NpY2Tl3S6 (space group C2/m, no. 12) by r²SCAN+rVV10 → E_f -1.65 eV per atom
Mo2TiSi (space group P42/mmc, no. 131) by DFT (r2SCAN) → E_f -0.46 eV per atom
LiTl2LaCl6 (space group P21/c) by r²SCAN+rVV10 → calculated min. direct gap 4.47 eV, calculated E_g^SOC 4.20 eV
Ta (110)/Cu3NbSe4 (110) interface by r²SCAN+rVV10 with HSE06 band edges (remark: this method failed a lab check: a barrier's change between two metals on one substrate) → electron Schottky barrier 0.69 eV, hole Schottky barrier 1.46 eV
LuPd (110) deposited on Cd (10-10) by r²SCAN+rVV10 → W_sep 1.96 J/m², closest atomic contact across the interface 2.76 Å, junction contact potential -0.400 eV
Sn7InBa2 (space group P-4m2, no. 115) by DFT (r2SCAN) → g(E_F) 0.42 per eV per atom
La2Ru3CoZn4 (space group P-4m2) by DFT (PBEsol) (remark: doubtful) → spin polarization near E_F -28.66 %
IrRu2Y3 (space group P4/mmm, no. 123) by DFT (r2SCAN) → average QTAIM charge of Y 1.57 e, average QTAIM charge of Ru -1.50 e, average QTAIM charge of Ir -1.70 e
InFeSc2C (space group P4/mmm, no. 123) by DFT (r2SCAN) → stiffness coefficient c11 228 GPa, stiffness coefficient c12 21.4 GPa, stiffness coefficient c13 66.2 GPa, stiffness coefficient c33 244 GPa, stiffness coefficient c44 78.0 GPa, stiffness coefficient c66 38.5 GPa
Pb2TlKCl8 (space group P2/m, no. 10) by r²SCAN+rVV10 → volume per atom 30.6 Å³/atom
Pt2CoK2O6 (space group C2/m, no. 12) by r²SCAN+U → energy above the convex hull 0.0 meV/atom, D_calc 6.79 g/cm³, formation energy with SOC -1.252 eV per atom
Pt8Zr (space group I4/mmm) by DFT (r2SCAN) → volume per atom 15.8 Å³/atom
Bi4In4Ba3 (space group Immm, no. 71) by r²SCAN+rVV10 → electric field gradient V_zz at In -5.45 ×10²¹ V/m², quadrupole asymmetry parameter for indium 0.92, In quadrupolar coupling magnitude 102 MHz, highest In NQR frequency 15.7 MHz
Heusler LiPd2Ge (space group Fm-3m) by DFT (PBE) → volume per atom 14.1 Å³/atom
Zn2CuRh3 (space group Cmmm, no. 65), (0 1 0) slab, 18.9 Å film by PET-OMat-S (machine-learned potential) → surface energy σ 1.63 J/m²
Ru4SrAs12 (space group Im-3, no. 204) by DFT (r2SCAN) → imaginary dielectric function ε_2 (interband only) at 3 eV 22, imaginary dielectric function ε_2 (interband only) at 5 eV 13
Sr2CaP4 (space group Fdd2) by DFT (r2SCAN) (remark: signs depend on the cell's orientation) → d31 (SHG) -19.7 pm/V, d32 (SHG) 13.5 pm/V, d33 (SHG) 3.15 pm/V
tetragonal zirconium(IV) oxide, interstitial boron (B(i)) diffusion, triply positive by CCSD(T) embedded in RPA+ (remark: With this defect the whole of the smaller supercell can distort from the tetragonal structure, and fall in r2SCAN by 0.2 eV; In earlier runs, with structures that HSE06 relaxed itself, its barrier was 1.13 eV, so r2SCAN's may not suit this or the later methods; this method missed its lab check) → migration energy barrier E_m within the (0 0 1) plane 1.32 eV
Ga3ZnSc6 (space group P21/m, no. 11) by DFT (r2SCAN) → n(Sc 3d) per atom summed over filled states 1.9, barycentre of the filled part of the Sc 3d band referenced to the Fermi energy -1.44 eV, n(Zn 3d) per atom summed over filled states 9.9, barycentre of the filled part of the Zn 3d band referenced to the Fermi energy -7.24 eV, n(Ga 4s) per atom summed over filled states 1.3, barycentre of the filled part of the Ga 4s band referenced to the Fermi energy -6.50 eV
GeSi2As3 (space group C2/m), at 300 K by r²SCAN+rVV10 → κ_L 21 W/mK, κ_L (isotopically pure) 21 W/mK, κ_ph with boundary scattering for 100 nm grains 8.7 W/mK, lattice contribution to the thermal diffusivity 13 mm²/s, isochoric heat capacity Cv 1.58 MJ/(m³ K), anharmonic linewidth/frequency (heat-capacity-weighted, %) 0.39
Au2TeS (space group Cm, no. 8) by r²SCAN + SOC (remark: The undoped crystal's own electrons and holes change the coefficient by 10 μV/K or more up to 10²⁰ per cm³ at 300 K, up to 10²¹ at 600 K and up to 10²¹ at 900 K, and the second set's often at heavier doping and lower temperature too. Those values, of which some even have their sign reversed, hang on the overlap, and on giving electrons and holes the same relaxation time. r2SCAN can close a real gap. HSE06 gives these bands no gap) → intrinsic thermopower at 300 K -5 μV K⁻¹, intrinsic thermopower at 600 K -12 μV K⁻¹, intrinsic thermopower at 900 K -18 μV K⁻¹
Cu2BaP2S6 (space group P-1, no. 2), free carriers (electrons) by r²SCAN + SOC → S (900 K, doping 1e+18 cm⁻³) -710 μV K⁻¹, S (900 K, doping 1e+19 cm⁻³) -512 μV K⁻¹, S (900 K, doping 1e+20 cm⁻³) -315 μV K⁻¹, S (900 K, doping 1e+21 cm⁻³) -126 μV K⁻¹
Sn2NaKCl6 (space group R3, no. 146), V(Sn)^{×} defect (6-fold site), 40-atom cell, from the pure elements by hybrid DFT (HSE06) (remark: doubtful: it includes the strain energy of another functional's geometry) → energy of formation 1.91 eV
GaAl4N2Sb3 (space group R3m) by DFT (r2SCAN) → D_calc 4.448 g/cm³, average nearest-neighbor distance 2.245 Å, a-axis length 3.887 Å, c-axis lattice parameter 48.86 Å, average nearest-neighbor distance at the 4-coordinate Sb site 2.582 Å
GaRuCr (space group P3m1, no. 156) by DFT (PBEsol) (remark: doubtful) → volume per atom 13.1 Å³/atom
GaTi2N (space group P63/mmc, no. 194) by HSEsol → C33 332 GPa, C44 139 GPa, C66 138 GPa
AgBa2O2Br (space group R-3m, no. 166) by r²SCAN+rVV10 → n(Ag 4d) per atom summed over filled states 9.6, barycentre of the filled part of the Ag 4d band referenced to the valence band edge E_v -2.81 eV, n(Ba 5p) per atom summed over filled states 5.9, barycentre of the filled part of the Ba 5p band referenced to the valence band edge E_v -11.03 eV, n(O 2p) per atom summed over filled states 5.3, barycentre of the filled part of the O 2p band referenced to the valence band edge E_v -1.46 eV
Pu3CoRb2O12 (space group R-3m, no. 166) by DFT (r2SCAN) → saturation magnetisation μ_0M_s 0.12 T
Cu4Y4K2Se9 (space group C2/m, no. 12) by DFT (r2SCAN) → n(K 3p) per atom summed over filled states 6.0, barycentre of the filled part of the K 3p band referenced to the valence band edge E_v -14.07 eV, n(Y 4d) per atom summed over filled states 1.9, n(Cu 3d) per atom summed over filled states 9.8, barycentre of the filled part of the Cu 3d band referenced to the valence band edge E_v -1.97 eV, n(Se 4p) per atom summed over filled states 4.9
Ir2Ta (space group Pnma) by SevenNet-0 (machine-learned potential) → bulk modulus B_0 287 GPa
Rb2SrMgBr6 (space group P21/c) by r²SCAN + SOC → valence-band spin splitting 0.00 meV, spin-splitting coefficient α_VB 0.00 eV Å, spin splitting of the conduction band 0.00 meV, spin-splitting coefficient α for conduction electrons 0.00 eV Å
Sr4SeTe3 (space group Cmmm, no. 65) by WC → directionally averaged hole effective mass (harmonic mean) 0.334 m0